DFT results

Calculations on trigonal Al1 O3 Pb1 in P-31m with PET-OMat-S (machine-learned potential) yield a unit cell volume (Z = 2) of 156.4 Å³ and a volume per atom of 15.64 Å³.
Calculations on filled skutterudite CeOs$_{4}$P$_{12}$ with HSEsol yield a unit cell volume of 513.7 Å³, a number of formula units Z of 2 and a volume per atom of 15.11 Å³.
Calculations on orthorhombic K2 Li2 Sn1 Te4 in Fmm2 with PBEsol yield a unit cell volume of 1104 Å³ and a number of atoms in the cell of 36.
Calculations on TaNbP2 in Imm2 with PBEsol yield a unit cell volume of 124.0 Å³, a number of formula units Z of 2 and a volume per atom of 15.50 Å³.
With r²SCAN, we obtain for orthorhombic Ca1 Cu1 Si2 in Cmcm a unit cell volume of 279.4 Å³ and a number of formula units Z of 4.
Calculations on TaNi12Ga3 in P4/mmm with r²SCAN yield a unit cell volume of 180.6 Å³ and a number of formula units Z of 1.
Calculations on Rb3SbF6 in R3 with optB86b-vdW yield a unit cell volume (hexagonal axes, 30 atoms) of 617.7 Å³ and a volume per atom of 20.59 Å³.
With r²SCAN+rVV10, we obtain for orthorhombic Br5 I1 Sr3 in Cmmm a unit cell volume of 1435 Å³ and a number of formula units Z of 4.
Calculations on orthorhombic Be1 Cd2 O3 in Imm2 with MACE-MPA-0+D3(BJ) (machine-learned potential) yield a unit cell volume (Z = 2) of 149.9 Å³.
Calculations on monoclinic Br6 Pd1 Ru1 in C2/m with r²SCAN+rVV10 yield a unit cell volume (Z = 2) of 435.4 Å³.
With r²SCAN+rVV10, we obtain for GdZrSb in I4/mmm a unit cell volume of 306.7 Å³, a number of atoms in the cell of 12 and a volume per atom of 25.56 Å³.
Calculations on TaSi2C3 in P3m1 with PET-MAD-S 1.6 (machine-learned potential) yield a unit cell volume of 139.2 Å³ and a number of atoms in the cell of 12.